Simulation summary

Task: estimate the DFT (r2SCAN) result for BaMg2Ag2Sn2 (R-3m).
Answer: electrons per atom (filled shells, Ba 5p) 6.0, band centre from the Fermi level (filled shells, Ba 5p) -14.13 eV, electrons per atom (filled shells, Ag 4d) 9.8, band centre from the Fermi level (filled shells, Ag 4d) -5.29 eV, electrons per atom (filled shells, Sn 5s) 1.7 and band centre from the Fermi level (filled shells, Sn 5s) -7.45 eV

Q: What does hybrid DFT (HSE06) give for Zr on In's site next to Zr on In's site in bixbyite In2O3 (Ia-3)?
A: The binding energy (positive if they attract) (Fermi level at the host's own trapped hole's level) is -0.27 eV, the binding energy (positive if they attract) (Fermi level at mid-gap) is -0.27 eV, the binding energy (positive if they attract) (Fermi level at the conduction band's bottom) is -0.27 eV and the binding energy (positive if they attract) (between neutral defects) is -0.27 eV.

Task: estimate the r²SCAN+rVV10 result for Na3AlSe3 (P21/c).
Answer: field gradient Vzz (Al) 1.47 ×10²¹ V/m², field gradient's asymmetry (Al) 0.66, quadrupole coupling size (Al) 5.22 MHz and highest NQR line (Al) 1.46 MHz

Q: What does DFT (r2SCAN) give for Hf3VB8 (P6/mmm)?
A: The net magnetic moment is 0.00 μB/atom.

Q: What does HSE06+SOC give for Ag2Sc2ZrS6 (P-31m)?
A: The undoped Seebeck coefficient (a, 900 K) is -71 μV/K and the undoped Seebeck coefficient (c, 900 K) is 586 μV/K.

Q: What does r²SCAN+rVV10 give for SbS2 (C2/m)?
A: The volume is 23.9 Å³/atom.

Task: estimate the r²SCAN+rVV10 result for Sr2Sc2Sn2O (I4/mmm).
Answer: shear modulus 41 GPa and Young's modulus 100 GPa

Task: estimate the DFT (PBEsol) result for TaMoO4 (I41md).
Answer: lowest optical phonon at the zone centre (negative if imaginary) 126.4 cm⁻¹

Task: estimate the r²SCAN shifted to the HSE06 gap result for BaSnF4 (Amm2).
Answer: refractive index at long wavelengths 1.65, electronic permittivity 2.72, refractive index at 589 nm 1.68, birefringence at long wavelengths 0.028, birefringence at 589 nm 0.030 and Abbe number 32

Q: What does DFT (r2SCAN) give for CaCu4P2 (R-3m)?
A: The volume is 14.7 Å³/atom.

Q: What does r²SCAN+rVV10 give for a film of hcp Tl(0001) on rhombohedral LaSb5O12(10-11)?
A: The shortest distance across is 2.37 Å and the interface dipole is -1.05 eV.

Task: estimate the r²SCAN with HSE06 band edges result for a carbon substitutional on oxygen in W2O3(PO4)2 (Pnma) (4c position, (x, y, z) = (0.33, 0.25, 0.52), growth chemical potentials minimizing the defect's E_form) (remark: further charges may be stable).
Answer: formation energy with Fermi level in mid gap 3.60 eV

Task: estimate the DFT (r2SCAN) result for Mg3In4Ga (C2/m).
Answer: volume 23.5 Å³/atom

Task: estimate the r²SCAN+rVV10 result for a film of rhombohedral KLaS2(10-14) on cubic InP(110).
Answer: work of separation 0.602 J/m², shortest distance across 2.63 Å and interface dipole -1.49 eV

Q: What does DFT (r2SCAN) give for Pt5AlSb (P4/mmm)?
A: The mean Bader charge (Pt) is -0.62 e, the mean Bader charge (Al) is 2.20 e and the mean Bader charge (Sb) is 0.88 e.

Q: What does HSE06+BSE give for tetragonal perovskite KNbO3 ((110) in-plane biaxial strain of -2%)?
A: The binding energy of the lowest direct exciton is 0.439 eV, the energy of the lowest bright exciton is 3.296 eV and the refractive index at 589 nm with excitons is 2.424.
When unstrained KNbO3 (Amm2) is measured, the refractive index is 2.3.